{"compound": "ScNiRuP2", "space_group": "I-4m2", "method": "DFT-r2SCAN", "distance to the convex hull [meV atom⁻¹]": 90, "crystal binding energy relative to isolated atoms [eV per atom]": 5.30, "DOS(EF) [per eV per atom]": 0.59, "γ_band [mJ/(mol K²)]": 6.90, "mass density [g/cm³]": 6.45}
{"compound": "Nb2B3", "space_group": "Cmcm", "method": "DFT-r2SCAN", "distance to the convex hull [meV atom⁻¹]": 0.0, "crystal binding energy relative to isolated atoms [eV per atom]": 7.11, "DOS(EF) [per eV per atom]": 0.27, "γ_band [mJ/(mol K²)]": 3.15, "mass density [g/cm³]": 7.19}
{"compound": "Mg2TiIr2", "space_group": "Cmmm", "method": "DFT-r2SCAN", "distance to the convex hull [meV atom⁻¹]": 54, "crystal binding energy relative to isolated atoms [eV per atom]": 5.11, "DOS(EF) [per eV per atom]": 0.31, "γ_band [mJ/(mol K²)]": 3.60, "mass density [g/cm³]": 9.28, "ΔHf (incl. SOC) [eV per atom]": -0.627}
{"compound": "Ir2HfAl", "space_group": "P4/mmm", "method": "DFT-r2SCAN", "distance to the convex hull [meV atom⁻¹]": 52, "crystal binding energy relative to isolated atoms [eV per atom]": 7.07, "DOS(EF) [per eV per atom]": 0.24, "γ_band [mJ/(mol K²)]": 2.28, "mass density [g/cm³]": 15.75, "ΔHf (incl. SOC) [eV per atom]": -1.000}